| Crystal | Space group | Functional | Result |
|---|---|---|---|
| simple cubic tin | - | rev-vdW-DF2 | unit-cell volume 29.16 Å³; number of atoms in the cell 1 |
| Pt8W | I4/mmm | BEEF-vdW | unit-cell volume (Z = 2) 285.3 Å³; volume per atom 15.85 Å³ |
| Li2AuSb | F-43m | PBE | unit-cell volume (Z = 4) 288.7 Å³ |
| Ga3Mn | P42/mnm | PBEsol | unit-cell volume (16 atoms) 254.6 Å³ |
| Sr3Pb3Fe2O12 | R3 | r2SCAN+U | unit-cell volume (hexagonal axes) 811.8 Å³; number of formula units Z 3 |
| W2SSe3 | P-6m2 | LDA | unit-cell volume 226.0 Å³; number of formula units Z 2 |
| Zr2Al3Ga | Fmmm | r2SCAN | unit-cell volume 851.6 Å³; number of formula units Z 8 |
| CuRbC2 | P42/mmc | SevenNet-0 (machine-learned potential) | unit-cell volume 205.9 Å³; number of formula units Z 2 |